DFT results

Compound	Space group	Method	Mean density of states in a window of roughly ±0.4 eV centred on E_F [states/eV per atom]	Energy relative to the composition-weighted average of CrRh5 and VRh5 in their P-62m forms [meV/atom]
VCr3Rh20	Fmm2	r2SCAN meta-GGA	1.123	-1.523